{"formula": "Sr8PdAg2 intermetallic", "sg": "C2/m", "xc": "DFT-r2SCAN", "plasma frequency ω_p [eV]": 2.18, "Fermi-surface rms average of v_F [×10⁵ m/s]": 3.30, "resistivity–mean free path product (ρλ) [×10⁻¹⁶ Ω m²]": 37.0, "minimum plasma energy ħω_p [eV]": 1.83, "highest plasma frequency ω_p in any direction [eV]": 2.49, "resistivity–mean free path product along the best axis [×10⁻¹⁶ Ω m²]": 30.0}
{"formula": "BaAg6In6", "sg": "Immm", "xc": "DFT-r2SCAN", "n(In 5p) per atom summed over filled states": 2.3, "mean energy of the filled indium 5p states measured from the Fermi level [eV]": -3.04}
{"formula": "Au2O3", "sg": "Fdd2", "case": "electrons", "xc": "HSE06 + spin-orbit coupling", "S (600 K, doping 1e+18 cm⁻³) [uV/K]": -674, "S (600 K, doping 1e+19 cm⁻³) [uV/K]": -476, "S (600 K, doping 1e+20 cm⁻³) [uV/K]": -284, "S (600 K, doping 1e+21 cm⁻³) [uV/K]": -121}
{"formula": "Pb3FeF9·H2O", "sg": "P-1", "xc": "r2SCAN + spin-orbit coupling", "magnetic anisotropy constant K [MJ/m³]": 0.040, "magneto-crystalline anisotropy energy E_MCA [meV per magnetic atom]": 0.053}
{"formula": "MgHf2Nb", "sg": "P4/mmm", "xc": "DFT-r2SCAN", "E_f [eV atom⁻¹]": 0.09}
{"formula": "TiNi2Cu2 intermetallic", "sg": "Immm", "xc": "DFT-r2SCAN", "R at λ = 450 nm [%]": 57, "R at λ = 550 nm [%]": 56, "R at λ = 633 nm [%]": 55, "R at λ = 650 nm [%]": 55}
{"formula": "CaCu2Zn5 intermetallic", "sg": "Immm", "xc": "DFT-r2SCAN", "bandwidth of hyperbolic dispersion [eV]": 0.00, "average interband ε₂ between 800 and 2500 nm": 52}
{"formula": "nickel gold oxide (NiAuO2)", "sg": "R-3m", "xc": "r2SCAN+U", "d ln M/d ln V": 1.05, "bulk modulus under hydrostatic loading [GPa]": 157}
{"formula": "Ce2AmBi3 intermetallic", "sg": "P-3m1", "xc": "r2SCAN+rVV10", "Ce 5d projected DOS at the Fermi level (states/eV per Ce atom)": 0.17, "Ce 4f projected DOS at the Fermi level (states/eV per Ce atom)": 2.41, "Am 6d projected DOS at the Fermi level (states/eV per Am atom)": 0.16, "Am 5f projected DOS at the Fermi level (states/eV per Am atom)": 1.46, "Bi 6s projected DOS at the Fermi level (states/eV per Bi atom)": 0.004, "Bi 6p projected DOS at the Fermi level (states/eV per Bi atom)": 0.26}
{"formula": "thallium silver technetium chloride (TlAgTcCl6)", "sg": "P-31c", "xc": "r2SCAN+rVV10", "computed electronic band gap [eV]": 1.34}
{"formula": "niobium tantalum carbide (NbTa3C2)", "sg": "C2/m", "xc": "DFT-r2SCAN", "a-axis length [Å]": 9.905, "b [Å]": 6.239, "unit cell dimension c [Å]": 7.327, "ρ_calc [g cm⁻³]": 13.13, "mean nearest-neighbour distance [Å]": 2.191, "conventional unit-cell parameter β [°]": 132.5}
{"formula": "La3InS6", "sg": "P21212", "case": "at 600 K", "xc": "DFT-r2SCAN", "intragranular κ_lat along the a axis (grain size 100 nm) [W/m·K]": 0.73, "lattice thermal conductivity κ_L of an individual 100 nm crystallite along the b axis [W/m·K]": 0.67, "intragranular κ_lat along the c axis (grain size 100 nm) [W/m·K]": 1.1}
{"formula": "K4PdP2S8", "sg": "P-1", "xc": "r2SCAN+rVV10", "volume per atom [Å3/atom]": 25.3}
{"formula": "FeC6N6H4", "sg": "P21/c", "xc": "r2SCAN+rVV10", "average Bader volume of Fe [Å³]": 7.8, "average Bader volume of C [Å³]": 10.6, "average Bader volume of N [Å³]": 22.8, "average Bader volume of H [Å³]": 1.9}
{"formula": "Ir2CuZn intermetallic", "sg": "P4mm", "xc": "DFT-HSE06", "volume per atom [Å3/atom]": 13.6}
{"formula": "CuAu2F8", "sg": "P21/c", "case": "(001) surface, ending in half a plane of Au2F6 over F, from the bulk band edges", "xc": "DFT-HSE06", "surface ionization potential [eV]": 9.90}
{"formula": "C12H13F3N2O4", "sg": "P21", "xc": "r2SCAN+rVV10", "energy above the hull (EAH) [meV/atom]": 276, "cohesive energy [eV atom⁻¹]": 4.80, "ρ_calc [g cm⁻³]": 1.64}
{"formula": "C3H15Cl3MnNO3P", "sg": "P21", "xc": "r2SCAN+rVV10 shifted to the HSE06 gap", "refractive index n_b at 589 nm": 1.64, "principal refractive index at 589 nm (axis inclined 18° to c)": 1.64, "n(589 nm) at 27° from the a axis": 1.65}
{"formula": "RbBrF2", "sg": "R-3m", "xc": "PBEsol+D3", "volume per atom [Å3/atom]": 26.2}
{"formula": "Cr2RuRh intermetallic", "sg": "Cm", "xc": "DFT-r2SCAN", "E_f [eV atom⁻¹]": 0.03}
{"formula": "Er2TeSe2", "sg": "Immm", "xc": "r2SCAN+rVV10 shifted to the HSE06 gap", "n_∞": 2.63, "electronic part of the relative permittivity (ε_el)": 6.92, "optical constant n at 589 nm": 2.94, "long-wavelength birefringence": 0.188, "birefringence at 589 nm": 0.318, "energy at which direct absorption first reaches 1 per micrometre [eV]": 2.59}
{"formula": "BaCaMgBi2 intermetallic", "sg": "Cmc21", "xc": "r2SCAN+rVV10", "n(Ba 5p) per atom summed over filled states": 6.0, "occupied Ba 5p band centre relative to the VBM [eV]": -14.07, "n(Bi 6s) per atom summed over filled states": 1.8, "occupied Bi 6s band centre relative to the VBM [eV]": -10.45, "n(Bi 6p) per atom summed over filled states": 4.9, "occupied Bi 6p band centre relative to the VBM [eV]": -1.87}
{"formula": "cesium zinc oxide (Cs2Zn2O3)", "sg": "C2/m", "xc": "DFT-r2SCAN", "electron mass in a direction 16° away from the perpendicular to the b–c plane [mₑ]": 0.29, "m_e* along b [mₑ]": 0.30, "m_e* at 16° from c [mₑ]": 0.52}
{"formula": "tantalum hafnium carbide (Ta2HfC3)", "sg": "Immm", "case": "at the lattice parameters of Ta2TiC3", "xc": "DFT-HSE06", "density of electronic states g(E) within roughly 0.2 eV on either side of the Fermi level [states/eV per atom]": 0.216}
{"formula": "ScMnSn intermetallic", "sg": "P-62m", "xc": "DFT-r2SCAN", "plasma frequency ω_p [eV]": 1.16, "Fermi-surface rms average of v_F [×10⁵ m/s]": 1.28, "resistivity–mean free path product (ρλ) [×10⁻¹⁶ Ω m²]": 50.1, "minimum plasma energy ħω_p [eV]": 0.66, "highest plasma frequency ω_p in any direction [eV]": 1.78, "resistivity–mean free path product along the best axis [×10⁻¹⁶ Ω m²]": 22.1}
{"formula": "niobium gallium carbide (Nb2GaC)", "sg": "R3m", "xc": "RPA@r2SCAN", "E_f [eV atom⁻¹]": -0.61}
{"formula": "GaBP2", "sg": "P3m1", "case": "+1.6% biaxial (11-20) strain at constant perpendicular cell length", "xc": "GW (G₀W₀@r2SCAN)", "computed direct band gap [eV]": 1.317}
{"formula": "MgGeP2", "sg": "I-42d", "case": "-2% biaxial strain in the (100) plane", "xc": "DFT-PBEsol", "lowest optical-branch frequency at the BZ center (negative for an imaginary mode) [1/cm]": 93.53}
{"formula": "Bi4Te3Se3", "sg": "Cm", "case": "conduction-band electrons", "xc": "r2SCAN + spin-orbit coupling", "remark": "The undoped crystal's own electrons and holes change the coefficient by 10 μV/K or more up to 10¹⁸ per cm³ at 300 K, up to 10¹⁹ at 600 K and up to 10²⁰ at 900 K, and the second set's often at heavier doping and lower temperature too. Those values hang on the gap, and on giving electrons and holes the same relaxation time. r2SCAN usually makes a gap too narrow. HSE06 gives these bands a gap of 0.21 eV", "largest ratio of power factor to scattering time at room temperature [×10¹⁰ W/(m K² s)]": 3.8, "largest ratio of power factor to scattering time at 600 K [×10¹⁰ W/(m K² s)]": 9.6, "largest ratio of power factor to scattering time at 900 K [×10¹⁰ W/(m K² s)]": 17}
{"formula": "Ba3Mg4Si4", "sg": "Immm", "xc": "DFT-r2SCAN", "density of states at the Fermi level [per eV per atom]": 0.067}
{"formula": "lanthanum bismuth aluminum oxide (LaBiAl2O6)", "sg": "Imm2", "xc": "DFT-r2SCAN", "position of the strongest Raman peak [1/cm]": 118, "area % of the strongest Raman peak": 25, "Raman efficiency dS/dΩ of the most intense line [×10⁻⁹ per cm per sr]": 410, "Raman scattering efficiency integrated over the whole spectrum [×10⁻⁹ per cm per sr]": 1700, "mean ε_∞": 4.96}
{"formula": "Cu2CdSiS2Te2", "sg": "C2", "xc": "DFT-HSE06", "lowest optical-branch frequency at the BZ center (negative for an imaginary mode) [1/cm]": 53.48}